DFT results

With r²SCAN+D3(BJ), we obtain for orthorhombic Zr4In2AlGa (#65) ((001) plane strained biaxially by -1%) (remark: doubtful: the average over energy may be far from the value at the Fermi level itself, and can even change the other way) an average DOS within approximately ±0.4 eV of the Fermi level of 0.594 states/eV per atom.
With r²SCAN, we obtain for tetragonal YOs2Si2 (#139) (remark: without LO-TO splitting) a top zone-centre optical mode of 413 cm^-1.
With r²SCAN+rVV10 shifted to the HSE06 gap, we obtain for triclinic C30H30CoN4O10 (#2) a refractive index at 589 nm for light polarized at 35° to a of 1.60, a refractive index n at 44° from [010] (λ = 589 nm) of 1.88 and a principal refractive index at 589 nm (axis inclined 46° to c) of 2.24.
With r²SCAN+rVV10, we obtain for AgTiNbO5 (P-1) a theoretical density of 5.49 g/cc, a formation energy with respect to competing phases of 7 meV atom⁻¹ and a cohesion energy of 6.22 eV/atom.
Calculations on rhombohedral BaLaS2 (#166) with r²SCAN+rVV10 yield a S 3p-band center vs. EF (occupied states) of -4.23 eV.
Calculations on tetragonal FeSbO4 (#109) (collinear AFM, moments changing sign from one (001) plane to the next) with HSEsol yield a calculated minimum vertical band gap of 2.860 eV and a max. atomic spin moment ms of 4.215 μ_B.
Calculations on a defect pair of an aluminum-on-silicon substitution and a nitrogen-on-oxygen substitution in hafnon (HfSiO4) with PBE0 (remark: Al_Si–N_O(+4) has rearranged away from the named sites) yield a (4+/3+) level relative to the valence band maximum of 1.69 eV.
Calculations on rhombohedral Na4Mn3PaSe8 (#166) with r²SCAN yield a V/N of 23.1 Å3/atom.
With HSE, we obtain for trigonal Rb2NaAlF6 (#164) a calculated minimum vertical band gap of 8.129 eV.
With r²SCAN, we obtain for trigonal GdYCu2O4 (#164) a minimum copper–oxygen bond distance d_min of 1.80 Å, a minimum yttrium–oxygen bond distance d_min of 2.29 Å and a minimum gadolinium–oxygen bond distance d_min of 2.31 Å.
Calculations on monoclinic CaTa6C3S6 (#12) with r²SCAN yield a mean Bader charge on calcium atoms of 1.55 e, a mean Bader charge on tantalum atoms of 1.89 e, a mean Bader charge on carbon atoms of -2.05 e and a mean Bader charge on sulfur atoms of -1.12 e.
Calculations on Bi4Ta3O14 (C2/c) with r²SCAN yield an electron occupation of the 6s subshell per bismuth atom of 1.7, a Bi 6s-band center vs. EF (occupied states) of -8.16 eV, an electron occupation of the 6p subshell per bismuth atom of 1.2, a Bi 6p-band center vs. EF (occupied states) of -4.01 eV, an electron occupation of the 5d subshell per tantalum atom of 2.3 and a Ta 5d-band center vs. EF (occupied states) of -4.15 eV.
With r²SCAN+rVV10 with HSE06 band edges, we obtain for the rhombohedral RbYS2(10-14)/cubic CdS(110) heterointerface a VBO (RbYS2 relative to CdS) of -0.247 eV and a CBO (RbYS2 relative to CdS) of 0.864 eV.
Calculations on tetragonal RbTl2In2 (#139) with r²SCAN+rVV10 yield a net magnetic moment μ of 0.00 μ_B/atom.
Calculations on monoclinic Sc2Ti2O7 (#12) with r²SCAN yield a theoretical density of 3.66 g/cc and a cohesion energy of 6.93 eV/atom.
Calculations on trigonal Tb2O2S (#164) with r²SCAN yield a u_rms,∥c(Tb, 298 K) of 0.063 Å, a 298 K rms displacement ⟨u_⊥c²⟩^(1/2) of terbium atoms of 0.062 Å, a u_rms,∥c(O, 298 K) of 0.072 Å, a 298 K rms displacement ⟨u_⊥c²⟩^(1/2) of oxygen atoms of 0.074 Å, a u_rms,∥c(S, 298 K) of 0.069 Å and a 298 K rms displacement ⟨u_⊥c²⟩^(1/2) of sulfur atoms of 0.075 Å.
Calculations on orthorhombic Rb2PdP2 (#63) with r²SCAN+rVV10 yield a V/N of 28.1 Å3/atom.
Calculations on Cu2PuO2(PO4)2 (C2/m) with r²SCAN+U yield an energy above the hull (EAH) of 0.0 meV atom⁻¹, a theoretical density of 5.03 g/cc and a ΔHf (incl. SOC) of -2.213 eV/atom.
With PBEsol+SOC, we obtain for the (100) facet of tetragonal Ru2CoAl3 (#129) (t_film = 4.1 Å) a surface energy σ of 2.59 J m⁻².
With r²SCAN, we obtain for a film of crystalline Nb3Pb on amorphous Al2O3, with 2 interfacial O atoms per nm² (remark: a learned potential made the glass; this method failed its lab check) a WF_eff of 4.008 eV.
Calculations on orthorhombic MoO3(100) with a hexagonal CaIn2P2(10-12) overlayer with r²SCAN+rVV10 yield a work of separation of 1.05 J m⁻², a shortest interatomic distance across the interface of 1.62 Å and an interfacial dipole of -1.52 eV.
With HSE12s+SOC, we obtain for tetragonal ZnMg2 (#140) a calculated VBM–CBM gap of 0.00 eV.
With mBEEF, we obtain for an arsenic-on-antimony substitution (4-fold site) in tetragonal BaPd2Sb2 (#129) (on 1 of 12 sublattice sites) an average DOS within approximately ±0.4 eV of the Fermi level of 0.501 states/eV per atom.
Calculations on orthorhombic Fe5NiPt6 (#65) with r²SCAN yield a density of states at the Fermi level with spin-orbit coupling of 0.50 per eV per atom and a binding energy per atom relative to free atoms (SOC included) of 5.19 eV/atom.